Formula  Symmetry  Functional  Remark  Total spin moment [μB per formula unit]
Ca2Pt3O8  R-3m  r²SCAN+rVV10  -  0.00
Li4Zn2GaSbSe2S6  C2  r²SCAN  -  0.00
HfCrC  P3m1  r²SCAN  another spin order may be lower  1.84
LaRhGa3  Cmcm  r²SCAN  -  0.00
BaAcAgO3  Imm2  r²SCAN  -  0.00
TaSbO4  Cc  r²SCAN+rVV10  -  0.00
Zr3Co  Cmcm  LDA  -  0.00
TiSiO4 (titanium orthosilicate)  Cmc2_1  r²SCAN  -  0.00
Cs6LaSc(AsO4)4  P-3m1  r²SCAN  -  0.00
RhOSe  C2/c  r²SCAN+rVV10  the magnetic order is undecided  0.26
LiScTe2  P3m1  r²SCAN  -  0.00
LaB3O6 (lanthanum metaborate)  C2/c  GGA-PBEsol  -  0.00
Au8Sn3  P-1  r²SCAN  -  0.00
Cs3H(SH)2  C2  r²SCAN+rVV10  -  0.00
RbCaAlF6  F-43m  r²SCAN0  -  0.00
MnCo8  I4/mmm  r²SCAN  -  17.99
SrCaVMoO6  C2/c  r²SCAN  -  0.00
chalcopyrite BeGeAs2  -  r²SCAN+rVV10  -  0.00
LiSO3F (lithium fluorosulfonate)  P6_3  r²SCAN  -  0.00
CuZn2O3  I4/mmm  GGA-PBEsol  doubtful; another spin order may be lower  0.64
ScMgAl2  P4/mmm  r²SCAN+rVV10  -  0.00
CsMnIn2Br5  I4/mcm  r²SCAN+U+rVV10  -  0.00
Mn2Co2Ta2O9  P-3c1  PBE+U  another spin order may be lower  16.00
LaMoO3  Pnma  r²SCAN+U  -  0.00
Cs2AgMnSe4  Fddd  r²SCAN+rVV10  -  2.0
Zr2Ti19Al39  Pmm2  r²SCAN  -  1.15
Mg2HgZn2S5  C2  r²SCAN+rVV10  -  0.00
ZrTiC  R3m  r²SCAN  -  0.00
LiRhH8  I-4  r²SCAN+D4  -  0.00
Sr2Cr3As2O2  I-4m2  HSE06  another spin order may be lower  3.27
AgHg2InS4  Pmn2_1  r²SCAN  -  0.00
YIn31Se32S16  Cm  HSEsol  -  0.00